DFT results

With PBEsol, we obtain for a two-dimensional crystal of ordered SnSe0.75Te0.25 (remark: doubtful) a directionally averaged hole effective mass (harmonic mean) of 0.070 mₑ.

With r2SCAN + SOC, we obtain for hole-type charge carriers in In2GeTe4 (I-4) (remark: The undoped crystal's own electrons and holes change the coefficient by 10 μV/K or more up to 10¹⁸ per cm³ at 600 K and up to 10¹⁹ at 900 K, and the second set's often at heavier doping and lower temperature too. Those values, of which some even have their sign reversed, hang on the gap, and on giving electrons and holes the same relaxation time. r2SCAN usually makes a gap too narrow. HSE06 gives these bands a gap of 0.99 eV) a maximum S²σ/τ at 300 K of 19 ×10¹⁰ W/(m K² s), a maximum S²σ/τ at 600 K of 36 ×10¹⁰ W/(m K² s) and a maximum S²σ/τ at 900 K of 45 ×10¹⁰ W/(m K² s).

With LDA, we obtain for Ta2Al3 (Cmcm) (at p = 15 GPa) a calculated band gap of 0.0 eV.

Calculations on ordered Mg0.5Zn0.5Te (Pmn21) with r2SCAN and r2SCAN+rVV10 yield a na of 2.495, a refractive index nb (E ∥ b) of 2.466 and a n (E ∥ c) of 2.516.

With r2SCAN+rVV10, we obtain for a body-centered tetragonal In(001)/tetragonal ZrAl3(101) stack, coincidence cell 3 a work of separation of 2.11 J m-2, a minimum distance across the interface d_min of 2.80 angstrom and a junction contact potential of -0.158 eV.

With r2SCAN+rVV10 with HSE06 band edges, we obtain for Cl on O's site in BiO(IO3) (Pca21) (site 4a at 0.15 0.7 0.23, in equilibrium with the phases into which the crystal would decompose) a formation energy (charge +1, Fermi level at VBM) of 0.54 eV, a formation energy (charge 0, Fermi level at VBM) of 3.17 eV and a formation energy (charge -1, Fermi level at VBM) of 5.56 eV.

With r2SCAN+rVV10 shifted to the HSE06 gap, we obtain for C12H24CuN10O8 (P-1) an energy at which direct absorption first reaches 1 per micrometre of 5.27 eV, a calculated absorption onset relative to the band gap of 1.04 eV, an energy at which direct absorption first reaches 10 per micrometre of 5.87 eV, a direct absorption coefficient at 589 nm of 0.00 per μm and a photovoltaic efficiency limit of a 0.5 μm film from direct optical transitions of 0.0 %.

With r2SCAN, we obtain for ordered In0.5Ga0.5N (I-42d) an average Bader volume of In of 14.9 Å^3, an average Bader volume of Ga of 9.6 Å^3 and an average Bader volume of N of 14.4 Å^3.

With r2SCAN+rVV10, we obtain for melt-quenched amorphous AlSrBOx (Al:Sr:B = 72:15:13) (remark: a learned potential made the glass) a mass density ρm of 3.153 g/cm³, a modulus of elasticity in tension of 100.574 GPa, a mean coordination of the cations of 4.471, a bond length averaged over all bonds of 1.923 angstrom and a formation energy per atom of -3.164 eV/atom.

With r2SCAN+rVV10, we obtain for Na8HfSb4 (Fd-3m) (300 K) a median MFP of heat-carrying phonons of 32 nm, a median group velocity of heat-carrying phonons of 1.7 km s⁻¹ and a median phonon lifetime (heat-carrying modes) of 13 ps.

Calculations on MgFeO2 (P4/mmm) with PBEsol yield a net magnetization of 1.0 μ_B/atom.

Calculations on LiOH (P4/nmm) with HSE06 yield a calculated band gap of 6.2 eV.

Calculations on La2Zn6Si3 (P-62m) with r2SCAN yield an EFG Vzz (La) of -3.41 ×10²¹ V/m², an EFG asymmetry (La) of 0.00, a La quadrupolar coupling constant CQ (absolute value) of 17.0 MHz, a maximum lanthanum nuclear quadrupole resonance (NQR) frequency of 3.63 MHz, an EFG Vzz (Si) of 1.43 ×10²¹ V/m² and an EFG asymmetry (Si) of 0.20.

With r2SCAN, we obtain for MoFe2ZnN (P4/mmm) a free-carrier plasma frequency of 3.51 eV, a root mean square (RMS) electron velocity on the Fermi surface of 3.35 ×10⁵ m/s, a ρλ of 14.3 ×10⁻¹⁶ Ω m², a min. plasma freq. of 2.86 eV, a Drude plasma energy (maximum over directions) of 4.55 eV and a product of bulk resistivity and mean free path (ρ0λ) along the optimal axis of 9.06 ×10⁻¹⁶ Ω m².

Calculations on Nb on Mo's site in Mo2SeS3 (P3m1) (site 1a at 0 0 0, in the growth that favours it most) with r2SCAN+rVV10 with HSE06 band edges yield a defect formation energy E^f for a mid-gap Fermi level of -0.31 eV.

Calculations on CaYON (P4/mmm) with HSE06 yield an electronic part of the relative permittivity (εel) of 5.42, a refractive index (RI) of 2.33, a birefringence of 0.243, a normal-incidence reflectance below the band gap of 0.159 and an electronic polarizability of 8.12 Å³ per formula unit.

Calculations on a tetragonal Ti5Si4(001)/rock-salt NaI(100) stack with r2SCAN+rVV10 yield a minimum distance across the interface d_min of 2.77 angstrom and an interface dipole of 0.463 eV.

With r2SCAN + SOC, we obtain for hole-type charge carriers in KAlAs2O7 (P-1) (remark: The holes are so heavy that they may hop rather than move in bands, which the calculation assumes) a thermopower at 900 K for a doping level of 1e+18 cm⁻³ of 795 μV/K, a thermopower at 900 K for a doping level of 1e+19 cm⁻³ of 597 μV/K, a thermopower at 900 K for a doping level of 1e+20 cm⁻³ of 398 μV/K and a thermopower at 900 K for a doping level of 1e+21 cm⁻³ of 199 μV/K.

Calculations on Zn_Li in Li5ReO6 (C2/m) (Wyckoff site 4g, x = 0, y = 0.32, z = 0, growth conditions minimizing the defect's E_form) with r2SCAN with HSE06 band edges (remark: further charges may be stable) yield a formation energy (charge +1, Fermi level at VBM) of -2.60 eV and a formation energy (charge 0, Fermi level at VBM) of 0.06 eV.

Calculations on SrFe(CO3)2 (P-1) with r2SCAN+U (remark: without LO-TO splitting) yield a highest-frequency Γ mode without LO–TO splitting of 1455 cm⁻¹.

Calculations on TiCr5Ga2 (P-4m2) with r2SCAN yield a relative change in magnetic moment per unit volumetric strain, (dM/M)/(dV/V) of 1.21 and a bulk modulus of 95.4 GPa.

Calculations on the (110) surface of FeBi2F8 (C2/m) (11.5 Å film) with r2SCAN+rVV10 yield an E_vac − E_VBM of 3.8 eV.

Calculations on high-BaSi2O5 with r2SCAN yield a first moment of the normalized barium partial phonon density of states of 91 cm⁻¹, a first moment of the normalized silicon partial phonon density of states of 598 cm⁻¹ and a first moment of the normalized oxygen partial phonon density of states of 499 cm⁻¹.

With LDA, we obtain for a sheet of HfCrS2Te2 (P2/m) (2 layers) a net magnetization of 0.4 μ_B/atom.

Calculations on C16H12Cd3N2O16 (P-1) with r2SCAN+rVV10 shifted to the HSE06 gap yield a long-wavelength index of refraction of 1.77, an electronic part of the relative permittivity (εel) of 3.12, a n(589 nm) of 1.81, a long-wavelength refractive-index anisotropy of 0.285, a Δn(589 nm) of 0.318 and a V-number of 26.

With HSE06, we obtain for SnWS2Te2 (P3m1) (remark: doubtful: it includes the strain energy of another functional's geometry) a formation energy from the elements of -0.2 eV/atom.

With HSE06, we obtain for Au4GeBi2 (P21/m) a density of states N(E) averaged over approximately EF ± 0.4 eV of 0.338 states/eV per atom.

With HSE06, we obtain for Cu2PtSi (Immm) a calculated band gap of 0.0 eV.

Calculations on LaCrOSe2 (C2/m) with r2SCAN yield a stiffness matrix element C46 of 2.8 GPa.

With r2SCAN, we obtain for YTiMnSi2 (I-4m2) a local magnetic moment on Y of -0.10 Bohr magnetons, a local magnetic moment on Ti of -0.72 Bohr magnetons, a local magnetic moment on Mn of 3.00 Bohr magnetons and a local magnetic moment on Si of -0.04 Bohr magnetons.

With r2SCAN, we obtain for ordered Sr2In0.5Al0.5 (P-1) a mean atomic volume of 42 A^3/atom.

With r2SCAN, we obtain for Ti3Ni2Au3 (P-62m) an electronic density of states N(EF) with SO coupling of 0.61 per eV per atom.